AmNaBO₃ in C2/m / r²SCAN / nearest neighbours (B–O) 1.38 Å / nearest neighbours (Na–O) 2.26 Å / nearest neighbours (Am–O) 2.56 Å
Ag₇Mn in Fm3̄m / r²SCAN / nearest neighbours (Ag–Ag) 2.90 Å / nearest neighbours (Mn–Ag) 2.90 Å
TiSrCsI₆ in P1 / r2SCAN+U+rVV10 / nearest neighbours (Ti–I) 2.82 Å / nearest neighbours (Sr–I) 3.29 Å / nearest neighbours (Cs–I) 3.64 Å
ScTeBr in Pmmn / r2SCAN+rVV10 / nearest neighbours (Sc–Br) 2.67 Å / nearest neighbours (Sc–Te) 2.91 Å
AlZr₃C in Pm3̄m / r²SCAN / nearest neighbours (Zr–C) 2.26 Å / nearest neighbours (Zr–Al) 3.19 Å
Bi₂Se₂S in R3̄m / r2SCAN+rVV10 / nearest neighbours (Bi–Se) 2.84 Å / nearest neighbours (Bi–S) 2.99 Å
Y2AuIn in Fm-3m / r²SCAN / nearest neighbours (Y–Au) 3.19 Å / nearest neighbours (Y–In) 3.19 Å
In₃Au₃Eu in Pmmn / r²SCAN / nearest neighbours (Au–In) 2.71 Å / nearest neighbours (Eu–Au) 3.30 Å
IrVNb₂ in Ama2 / r²SCAN / nearest neighbours (Nb–V) 2.49 Å / nearest neighbours (Nb–Nb) 2.53 Å / nearest neighbours (Nb–Ir) 2.78 Å
Pb₂TeO₆ in P3̄1c / r²SCAN / nearest neighbours (Te–O) 1.94 Å / nearest neighbours (Pb–O) 2.18 Å
MoVTa in P4/nmm / r²SCAN / nearest neighbours (V–Mo) 2.65 Å / nearest neighbours (Ta–Mo) 2.75 Å
tricopper silicide (Cu₃Si) in Imm2 / r²SCAN / nearest neighbours (Cu–Si) 2.49 Å / nearest neighbours (Cu–Cu) 2.50 Å